[DFT (PBEsol)] NiZnInBi (P3m1, No. 156): cell volume (4 atoms) = 79.41 Å³